First-principles data

Co2Rh2Ir3 (space group C2/m) by r²SCAN → net magnetic moment μ 0.00 Bohr magnetons per atom
sodium holmium fluoride (space group No. 140) by r²SCAN0 (remark: 4f levels left out) → calculated minimum direct band gap 10.56 eV
Ag3Bi3TiS8 (space group No. 166) by r²SCAN → occupied Ti 3d band centre relative to the VBM -3.18 eV, S 3p orbital occupancy per atom 4.7, occupied S 3p band centre relative to the VBM -3.21 eV
CaBi2SnO6 (space group No. 146), electrons by HSE06 + spin-orbit coupling → maximum PF/τ at 300 K 11 ×10¹⁰ W/(m K² s), maximum PF/τ at 600 K 20 ×10¹⁰ W/(m K² s), maximum PF/τ at 900 K 24 ×10¹⁰ W/(m K² s)
Pd3Pt3Ge8 (space group No. 6), ordered Pm structure with 75% unlike-atom pairs by TM → calculated energy gap 0.00 eV
La2Pd6Ga (space group C2/m) by MACE-MPA-0 (machine-learned potential) → formation energy from the elements -0.83 eV/atom
C15b MgCu4Sn, holes by HSE06 + spin-orbit coupling → Seebeck coefficient at 600 K and a carrier concentration of 1e+18 cm⁻³ 11 μV K⁻¹, Seebeck coefficient at 600 K and a carrier concentration of 1e+19 cm⁻³ 12 μV K⁻¹, Seebeck coefficient at 600 K and a carrier concentration of 1e+20 cm⁻³ 12 μV K⁻¹, Seebeck coefficient at 600 K and a carrier concentration of 1e+21 cm⁻³ 15 μV K⁻¹
U2Co3Al (space group No. 194) by r²SCAN → U 6d partial density of states at the Fermi level per eV per U atom 0.32, U 5f partial density of states at the Fermi level per eV per U atom 1.43, Co 3d partial density of states at the Fermi level per eV per Co atom 0.67, Al 3p partial density of states at the Fermi level per eV per Al atom 0.24
thallium(I) orthoborate (space group No. 176) by r²SCAN → dNN(B–O) 1.38 Å, dNN(Tl–O) 2.46 Å
CoPtSbO6 (space group No. 102) by r²SCAN+U → shear modulus G 102 GPa, Young's modulus 266 GPa, ν 0.31, theoretical density 8.03 g/cm3, inverse volume compressibility 227 GPa, universal anisotropy index A^U 2.1
strontium ferromolybdate (space group No. 12) by r²SCAN → Curie temperature 324 K, magnetic transition temperature from mean-field theory (MFT) 413 K, Curie-Weiss temperature θCW 413 K, magnon energy bandwidth 77 meV [observed: Sr2FeMoO6 (double perovskite, I4/m): Curie temperature 415 K (approximate)]
bismuth indate (space group No. 33), (010) in-plane biaxial strain of +0.5% by r²SCAN0 → calculated energy gap 5.26 eV
Y6CuAl5 (space group No. 65) by r²SCAN → worst-axis ρ0λ 29.4 ×10⁻¹⁶ Ω m²
Mg5PdAu4 (space group No. 123) by r²SCAN → interband imaginary permittivity ε″ at 3 eV 3.8, interband imaginary permittivity ε″ at 5 eV 2.6
Mg4(NO3)(OH)5F2 (space group No. 1) by r²SCAN+rVV10 → formation energy from the elements -1.97 eV/atom
CuTaO3 (space group Pnma), electrons by HSE06 + spin-orbit coupling → Seebeck coefficient at 300 K and a carrier concentration of 1e+18 cm⁻³ -558 μV K⁻¹, Seebeck coefficient at 300 K and a carrier concentration of 1e+19 cm⁻³ -369 μV K⁻¹, Seebeck coefficient at 300 K and a carrier concentration of 1e+20 cm⁻³ -219 μV K⁻¹, Seebeck coefficient at 300 K and a carrier concentration of 1e+21 cm⁻³ -85 μV K⁻¹
TiCu5 (space group No. 65) by SevenNet-l3i5 (machine-learned potential) → bulk modulus B 135 GPa
Ba2CaAl2As4 (space group No. 12) by r²SCAN+rVV10 → me* along b 0.15 mₑ, conduction-band effective mass at 5° from the c axis 0.60 mₑ, conduction-band effective mass 5° off the bc-plane normal 1.2 mₑ
ScMnNiGe2 (space group No. 119) by r²SCAN → size of the Mn NMR quadrupolar coupling CQ 4.01 MHz, max. NQR freq. (Mn) 1.11 MHz, nickel electric field gradient (Vzz) 2.25 ×10²¹ V/m², Ni quadrupolar asymmetry parameter ηQ 0.47, size of the Ni NMR quadrupolar coupling CQ 8.80 MHz, max. NQR freq. (Ni) 4.55 MHz
Ca8IrIn2 (space group No. 12) by r²SCAN → dNN(Ca–Ir) 2.89 Å, dNN(Ca–In) 3.23 Å
Sr2MgPt3Ge4 (space group No. 115) by r²SCAN → Sr 4d partial density of states at the Fermi level per eV per Sr atom 0.38, Pt 5d partial density of states at the Fermi level per eV per Pt atom 0.33, Ge 4s partial density of states at the Fermi level per eV per Ge atom 0.055, Ge 4p partial density of states at the Fermi level per eV per Ge atom 0.51
ZrCu4Ga (space group No. 216) by r²SCAN → Drude plasma frequency 3.98 eV, rms electron group velocity at EF 3.84 ×10⁵ m/s, product of resistivity and mean free path 12.6 ×10⁻¹⁶ Ω m²
B2 DyZn by r²SCAN → unscreened Drude plasma energy 4.29 eV, lowest plasmon energy ħω_pl 12.96 eV, αs (opaque sample) 47 %, T_vis of a 10 nm film 25 %, ⟨ε2^inter⟩ (800–2500 nm) 18
TePBr (space group No. 156) by r²SCAN+D3(BJ) → theoretical density 4.968 g/cm3, mean nearest-neighbour distance 2.717 Å, lattice parameter along the a axis 3.816 Å, c lattice constant 6.320 Å, ⟨d⟩ from the P site to its 6 NNs 2.740 Å